With DFT-PBEsol, we obtain for tetragonal Cd2InLa3 in P4/mmm a conventional cell volume of 174.2 Å³, a number of atoms in the cell of 6 and a volume per atom of 29.04 Å³.
With MACE-MPA-0 (machine-learned potential), we obtain for monoclinic Ag2S5Sr2Th in C2/m a unit cell volume (Z = 2) of 500.0 Å³.
Calculations on rhombohedral B2BaGa2O7 in R32 with r2SCAN+D4 yield a unit cell volume (hexagonal axes) of 560.1 Å³ and a number of atoms in the cell of 36.
With rev-vdW-DF2, we obtain for cubic Au3N in Pm-3m a cell volume of 79.26 Å³ and a number of formula units Z of 1.
With DFT-PBE, we obtain for CdLu2S4 thiospinel a volume of the unit cell of 1372 Å³ and a number of formula units Z of 8.
With DFT-r2SCAN, we obtain for orthorhombic Ag2HfO5Ti in Cmm2 a unit cell volume of 1484 Å³ and a number of formula units Z of 12.
Calculations on orthorhombic Al2CoCu in Imm2 with MACE-MPA-0 (machine-learned potential) yield a cell volume of 102.0 Å³ and a number of formula units Z of 2.
Calculations on cubic Cu7LaO12 in Im-3 with r2SCAN+U yield a conventional cell volume (Z = 2) of 390.8 Å³.